Computed values

At the r2SCAN+U level, Nb3Mo(PO4)6 (R3) shows an occupation n_4d per Nb atom of 2.5, a VBM-referenced center of mass of the occupied Nb 4d partial DOS of -6.33 eV, an occupation n_4d per Mo atom of 4.0, a VBM-referenced center of mass of the occupied Mo 4d partial DOS of -2.45 eV, an occupation n_3p per P atom of 1.0 and a VBM-referenced center of mass of the occupied P 3p partial DOS of -6.86 eV.
According to r2SCAN+rVV10, C9H10BrNO4S (P-1) has an occupation n_2p per C atom of 2.7, a VBM-referenced center of mass of the occupied C 2p partial DOS of -4.82 eV, an occupation n_1s per H atom of 0.6, a VBM-referenced center of mass of the occupied H 1s partial DOS of -5.44 eV, an occupation n_2p per O atom of 4.6 and a VBM-referenced center of mass of the occupied O 2p partial DOS of -3.47 eV.
According to DFT (r2SCAN), Rh4ScCa2Sb3 (P-4m2) has an occupation n_3d per Sc atom of 1.8, a Sc 3d-band center vs. EF (occupied states) of -2.34 eV, an occupation n_4d per Rh atom of 8.6, a Rh 4d-band center vs. EF (occupied states) of -2.58 eV, an occupation n_5s per Sb atom of 1.6 and a Sb 5s-band center vs. EF (occupied states) of -10.33 eV.
At the DFT (r2SCAN) level, AuBiO3 (Cmcm) shows an occupation n_2p per O atom of 5.0 and a VBM-referenced center of mass of the occupied O 2p partial DOS of -3.72 eV.
At the DFT (r2SCAN) level, ZnSrBaN2 (I4mm) shows an occupation n_5p per Ba atom of 5.9, a VBM-referenced center of mass of the occupied Ba 5p partial DOS of -12.13 eV, an occupation n_3d per Zn atom of 9.9, a VBM-referenced center of mass of the occupied Zn 3d partial DOS of -6.95 eV, an occupation n_2p per N atom of 4.7 and a VBM-referenced center of mass of the occupied N 2p partial DOS of -1.57 eV.
At the DFT (r2SCAN) level, lead(II) zirconate (Pbam) shows an occupation n_2p per O atom of 4.9 and a VBM-referenced center of mass of the occupied O 2p partial DOS of -2.31 eV.
At the DFT (r2SCAN) level, Co5Fe3 (Fmmm) shows an occupation n_3d per Fe atom of 6.7, a Fe 3d-band center vs. EF (occupied states) of -3.13 eV, an occupation n_3d per Co atom of 7.7 and a Co 3d-band center vs. EF (occupied states) of -3.20 eV.
According to r2SCAN+rVV10, C6H17NO2P2 (P-1) has an occupation n_2p per O atom of 5.0, a VBM-referenced center of mass of the occupied O 2p partial DOS of -2.23 eV, an occupation n_2p per N atom of 3.7 and a VBM-referenced center of mass of the occupied N 2p partial DOS of -3.87 eV.
According to r2SCAN+U+rVV10, Bi2FeO7Se2Cl3 (P21/m) has an occupation n_4p per Se atom of 2.1, a VBM-referenced center of mass of the occupied Se 4p partial DOS of -5.11 eV, an occupation n_3p per Cl atom of 5.5, a VBM-referenced center of mass of the occupied Cl 3p partial DOS of -1.67 eV, an occupation n_2p per O atom of 4.9 and a VBM-referenced center of mass of the occupied O 2p partial DOS of -3.21 eV.
According to DFT (r2SCAN), RuY5Ge2 (Pnma) has an occupation n_4p per Ge atom of 3.3 and a Ge 4p-band center vs. EF (occupied states) of -2.04 eV.
At the DFT (r2SCAN) level, Zn2AgMg4Ba (R-3m) shows an occupation n_5p per Ba atom of 6.0, a Ba 5p-band center vs. EF (occupied states) of -14.11 eV, an occupation n_4d per Ag atom of 9.9, an Ag 4d-band center vs. EF (occupied states) of -5.53 eV, an occupation n_3d per Zn atom of 10 and a Zn 3d-band center vs. EF (occupied states) of -7.31 eV.
According to DFT (r2SCAN), Pt2RuCr (P4/mmm) has an occupation n_3d per Cr atom of 4.9, a Cr 3d-band center vs. EF (occupied states) of -2.33 eV, an occupation n_4d per Ru atom of 7.2, a Ru 4d-band center vs. EF (occupied states) of -2.74 eV, an occupation n_5d per Pt atom of 8.8 and a Pt 5d-band center vs. EF (occupied states) of -4.19 eV.
At the r2SCAN+rVV10 level, CsTmCdTe3 (Cmcm) shows an occupation n_5p per Cs atom of 6.0, a VBM-referenced center of mass of the occupied Cs 5p partial DOS of -8.61 eV, an occupation n_5d per Tm atom of 1.9, an occupation n_4d per Cd atom of 10, a VBM-referenced center of mass of the occupied Cd 4d partial DOS of -8.59 eV and an occupation n_5s per Te atom of 1.8.
At the r2SCAN+U level, Ca3MgFe2C6O18 (P-1) shows an occupation n_3d per Fe atom of 6.2, a VBM-referenced center of mass of the occupied Fe 3d partial DOS of -3.19 eV, an occupation n_2p per C atom of 1.4, a VBM-referenced center of mass of the occupied C 2p partial DOS of -7.63 eV, an occupation n_2p per O atom of 4.9 and a VBM-referenced center of mass of the occupied O 2p partial DOS of -4.78 eV.
According to r2SCAN+U, MnInCrO4 (Imma) has an occupation n_3d per Mn atom of 5.2, a VBM-referenced center of mass of the occupied Mn 3d partial DOS of -2.17 eV, an occupation n_5s per In atom of 0.5, a VBM-referenced center of mass of the occupied In 5s partial DOS of -5.49 eV, an occupation n_5p per In atom of 0.7 and a VBM-referenced center of mass of the occupied In 5p partial DOS of -4.17 eV.
According to DFT (r2SCAN), Zr3RhPt2Al3 (P-62m) has an occupation n_3p per Al atom of 2.3 and an Al 3p-band center vs. EF (occupied states) of -3.07 eV.
According to DFT (r2SCAN), thallium dihydrogen arsenate (I-42d) has an occupation n_4s per As atom of 0.6, a VBM-referenced center of mass of the occupied As 4s partial DOS of -8.88 eV, an occupation n_4p per As atom of 1.2, a VBM-referenced center of mass of the occupied As 4p partial DOS of -4.80 eV, an occupation n_2p per O atom of 4.9 and a VBM-referenced center of mass of the occupied O 2p partial DOS of -2.61 eV.
At the r2SCAN+rVV10 level, Tl5AsSe4Br2 (Amm2) shows an occupation n_6s per Tl atom of 1.9, a VBM-referenced center of mass of the occupied Tl 6s partial DOS of -4.44 eV, an occupation n_6p per Tl atom of 1.0, an occupation n_4s per As atom of 1.5, a VBM-referenced center of mass of the occupied As 4s partial DOS of -12.48 eV and an occupation n_4p per As atom of 2.9.
At the r2SCAN+U level, CrAlLa2O6 (C2/m) shows an occupation n_3d per Cr atom of 4.1, a VBM-referenced center of mass of the occupied Cr 3d partial DOS of -2.31 eV, an occupation n_2p per O atom of 4.9 and a VBM-referenced center of mass of the occupied O 2p partial DOS of -3.14 eV.
According to r2SCAN+rVV10, C6H20CuN4O6 (P-1) has an occupation n_2p per C atom of 2.5, a VBM-referenced center of mass of the occupied C 2p partial DOS of -6.27 eV, an occupation n_2p per O atom of 4.8 and a VBM-referenced center of mass of the occupied O 2p partial DOS of -4.26 eV.
According to r2SCAN+rVV10, RuTh2Se (R-3m) has an occupation n_4p per Se atom of 4.5 and a Se 4p-band center vs. EF (occupied states) of -4.11 eV.
According to DFT (r2SCAN), WLa2O6 (Pmn21) has an occupation n_5d per La atom of 1.1, a VBM-referenced center of mass of the occupied La 5d partial DOS of -2.63 eV, an occupation n_4f per La atom of 0.2, a VBM-referenced center of mass of the occupied La 4f partial DOS of -1.56 eV, an occupation n_5d per W atom of 3.0 and a VBM-referenced center of mass of the occupied W 5d partial DOS of -4.11 eV.
At the DFT (r2SCAN) level, La8O8Te3Se (P4/mmm) shows an occupation n_5d per La atom of 1.3, a VBM-referenced center of mass of the occupied La 5d partial DOS of -3.32 eV, an occupation n_4f per La atom of 0.2, a VBM-referenced center of mass of the occupied La 4f partial DOS of -2.58 eV, an occupation n_2p per O atom of 4.7 and a VBM-referenced center of mass of the occupied O 2p partial DOS of -3.31 eV.
According to DFT (r2SCAN), Zr3NiRhAuZn3 (P-6) has an occupation n_5d per Au atom of 9.6, an Au 5d-band center vs. EF (occupied states) of -5.40 eV, an occupation n_3d per Zn atom of 9.9 and a Zn 3d-band center vs. EF (occupied states) of -7.34 eV.
At the r2SCAN+U level, NpZnSrO5 (C2/c) shows an occupation n_3d per Zn atom of 9.9, a VBM-referenced center of mass of the occupied Zn 3d partial DOS of -4.55 eV, an occupation n_6d per Np atom of 1.7, a VBM-referenced center of mass of the occupied Np 6d partial DOS of -3.32 eV, an occupation n_5f per Np atom of 3.5 and a VBM-referenced center of mass of the occupied Np 5f partial DOS of -1.43 eV.
At the DFT (r2SCAN) level, Fe4P3 (C2/m) shows an occupation n_3d per Fe atom of 6.9, a Fe 3d-band center vs. EF (occupied states) of -2.80 eV, an occupation n_3p per P atom of 3.7 and a P 3p-band center vs. EF (occupied states) of -5.35 eV.
According to DFT (r2SCAN), calcium metagermanate perovskite (Pnma) has an occupation n_4s per Ge atom of 0.6, a VBM-referenced center of mass of the occupied Ge 4s partial DOS of -7.92 eV, an occupation n_4p per Ge atom of 1.0, a VBM-referenced center of mass of the occupied Ge 4p partial DOS of -4.86 eV, an occupation n_2p per O atom of 5.2 and a VBM-referenced center of mass of the occupied O 2p partial DOS of -2.18 eV.
According to DFT (r2SCAN), SnPt2Sc (Cmcm) has an occupation n_5p per Sn atom of 2.8 and a Sn 5p-band center vs. EF (occupied states) of -3.87 eV.
According to r2SCAN+rVV10, CuCs2As (Cmcm) has an occupation n_4p per As atom of 4.6 and a VBM-referenced center of mass of the occupied As 4p partial DOS of -1.62 eV.
At the r2SCAN+U level, ZnNiSiO4 (Cmcm) shows an occupation n_2p per O atom of 5.2 and a VBM-referenced center of mass of the occupied O 2p partial DOS of -3.32 eV.
At the DFT (r2SCAN) level, GaBiSr2O6 (I4/m) shows an occupation n_6s per Bi atom of 1.0, a VBM-referenced center of mass of the occupied Bi 6s partial DOS of -8.77 eV, an occupation n_6p per Bi atom of 1.1, a VBM-referenced center of mass of the occupied Bi 6p partial DOS of -3.96 eV, an occupation n_4s per Ga atom of 0.5 and a VBM-referenced center of mass of the occupied Ga 4s partial DOS of -5.98 eV.
At the DFT (r2SCAN) level, Pd12In3Al (P4/mmm) shows an occupation n_3p per Al atom of 1.9 and an Al 3p-band center vs. EF (occupied states) of -3.89 eV.